Calculated properties

formula, space group, functional, result
Mg3Ni8Sn, No. 160, r²SCAN, N(EF) 0.91 per eV per atom
YMg4Rh, No. 51, r²SCAN, number of electrons in occupied 4d states per Y atom 2.4; mean energy of the filled yttrium 4d states measured from the Fermi level -1.47 eV; number of electrons in occupied 4d states per Rh atom 8.9; mean energy of the filled rhodium 4d states measured from the Fermi level -2.33 eV
TlZnCrCl6, No. 149, r2SCAN+U+rVV10 shifted to the HSE06 gap, absorption threshold for vertical transitions at α = 1 μm⁻¹ 3.54 eV; calculated excess of the optical onset over the energy gap 0.19 eV; absorption threshold for vertical transitions at α = 10 μm⁻¹ 3.65 eV; direct-transition absorption coefficient α(589 nm) 0.00 per μm; ideal PCE at 0.5 μm absorber thickness (direct transitions only) 1.1 %
Sr2MnZrS5, Cmc21, r²SCAN, V/N 23.3 Å³/atom